Computed values

Na$_{3}$BaTa$_{4}$O$_{12}$ in #204
functional: r²SCAN with the coupling to phonons
γ (r2SCAN): 8.51 mJ/(mol K²)